Compound  Symmetry  Theory  Result
PaO$_{2}$Br  Cmcm  r2SCAN+rVV10  unit cell volume (16 atoms) 341.4 Å³
In$_{4}$Hf$_{2}$SiO$_{12}$  P1  r2SCAN  unit cell volume 222.6 Å³; number of atoms in the cell 19; volume per atom 11.72 Å³
Ca$_{2}$AlSn$_{3}$Ge$_{4}$  Cm  r2SCAN  unit cell volume (20 atoms) 503.7 Å³; volume per atom 25.19 Å³
C20H24CuN18O8  P-1  r2SCAN+rVV10  unit cell volume (Z = 1) 680.2 Å³; volume per atom 9.580 Å³
Ca$_{2}$PdSe  R-3m  PET-OMat-S (machine-learned potential)  unit cell volume (hexagonal axes, 12 atoms) 315.4 Å³
rhombohedral perovskite LaCuO$_{3}$  -  AM05  unit cell volume (hexagonal axes) 341.4 Å³; number of formula units Z 6
fcc platinum  -  PET-OMAD-S (machine-learned potential)  unit cell volume (4 atoms) 59.99 Å³
Hg2CdTe3  C2  PBE  unit cell volume (Z = 2) 405.2 Å³
NbV$_{3}$Ir$_{4}$  I4/mmm  r2SCAN  unit cell volume (16 atoms) 228.6 Å³
Cs3InP2  C2/m  r2SCAN+rVV10  unit cell volume 1064 Å³; number of atoms in the cell 24
B$_{4}$Al$_{2}$N$_{3}$P$_{3}$  C222  r2SCAN  unit cell volume 252.7 Å³; number of atoms in the cell 24; volume per atom 10.53 Å³
trifluorosulfonium tetrafluoroborate  I23  HSE06+D3  unit cell volume (Z = 8) 1913 Å³
SrSnN$_{2}$  I-42d  r2SCAN  unit cell volume (16 atoms) 272.9 Å³; volume per atom 17.06 Å³
ordered Cs$_{0.5}$K$_{0.5}$SbS$_{0.5}$Se$_{1.5}$  P1  LDA  unit cell volume (8 atoms) 262.0 Å³; volume per atom 32.75 Å³
Sr$_{4}$Pt$_{2}$Ag  R-3m  r2SCAN  unit cell volume (hexagonal axes) 613.6 Å³; number of formula units Z 3; volume per atom 29.22 Å³
AgAlSSe  I2$_{1}$2$_{1}$2$_{1}$  PBEsol  unit cell volume (16 atoms) 356.1 Å³
Mo$_{2}$IrCuAl$_{2}$  F222  vdW-DF-cx  unit cell volume (24 atoms) 358.0 Å³; volume per atom 14.91 Å³
cubic pyrochlore cadmium niobate  -  PBEsol  unit cell volume (Z = 8) 1115 Å³
Hf$_{2}$Rh$_{2}$Zn  P4/mbm  PET-OMat-S (machine-learned potential)  unit cell volume 179.1 Å³; number of formula units Z 2
BaRuIrAs$_{2}$  I-4m2  r2SCAN  unit cell volume 215.8 Å³; number of atoms in the cell 10; volume per atom 21.58 Å³
Ca$_{2}$Rh$_{3}$Co  R-3m  r2SCAN  unit cell volume (hexagonal axes) 309.2 Å³; number of formula units Z 3; volume per atom 17.18 Å³
MgVCrCuZnSn  R-3m  r2SCAN  unit cell volume (hexagonal axes) 2375 Å³; number of atoms in the cell 144
PbSiC$_{2}$  P3m1  PBE+D3(BJ)  unit cell volume (8 atoms) 114.8 Å³
La$_{6}$Mg$_{5}$Ti$_{5}$O$_{24}$  P-1  r2SCAN  unit cell volume 475.6 Å³; number of formula units Z 1